Calculated properties

PBEsol predicts that ScTiRu [P-62m] has a volume of the conventional unit cell of 155.5 Å³ and a number of formula units Z of 3.
rev-vdW-DF2 predicts that TiMo2NbTe8 [Pmm2] has a volume of the conventional unit cell of 310.2 Å³ and a number of formula units Z of 1.